Computed values

RbCaAs (P4/nmm) | r²SCAN+rVV10 | energy above hull 0.0 meV/atom | cohesive energy 3.08 eV/atom | density 3.23 g/cm³
rutile GeO2 (P42/mnm) | hybrid DFT (HSE06) | calculated band gap 3.74 eV [measured: band gap 4.68 eV (rutile)]
RbHg3Cd3GeAs3S12(11-20) surface (R3) | DFT (r2SCAN) (remark: may be polar) | surface energy 0.42 J/m²
NaYRuH6 (sodium yttrium ruthenium hydride) (F-43m), praseodymium at the sodium position (Pr_Na) | hybrid DFT (HSE06) (remark: 4f levels left out) | transition level above valence band (+2/+1) 3.41 eV | transition level below conduction band (+2/+1) 0.53 eV